Calculated properties

[DFT-r2SCAN] 27H-silicon carbide: energy above hull = 0.0 meV/atom, cohesive energy = 6.44 eV/atom, density = 3.22 g/cm³ [measured: SiC (2H wurtzite, P63mc): density = 3.2 g/cm³ (single crystal, X-ray density, X-ray diffraction); SiC (phase not stated): cohesive energy = 283 kcal/mol (heat of vaporization)]
[DFT-r2SCAN] Rh2RuYC [P4/mmm, tetragonal]: volume = 14 Å³/atom